Pd4Au3Bi [I4/mmm] / r2SCAN (remark: elastically unstable) / elastic constant C11 222 GPa / elastic constant C12 79.1 GPa / elastic constant C13 130 GPa / elastic constant C33 201 GPa / elastic constant C44 45.3 GPa / elastic constant C66 -4.0 GPa
Pnnm Zr2Se (100)/P4/nmm SnO (001) interface / r²SCAN+rVV10 / shortest distance across the interface 2.87 Å / interface dipole 0.02 eV
monoclinic intermetallic Ti2TaNbCu8 [C2/m], under biaxial strain of -2% in the (010) plane / r2SCAN / d_max from Ta to its first coordination shell 2.726 Å / out-of-plane strain ε_⊥ for the (010) orientation 1.409 %
trigonal intermetallic Ba7Ca2 [P-31m] / r2SCAN / shear elastic modulus 4.5 GPa / tensile modulus 11.6 GPa / negative ratio of transverse to axial strain 0.29 / density 3.07 g/cm³ / incompressibility K 9.3 GPa / universal anisotropy index A^U 8.4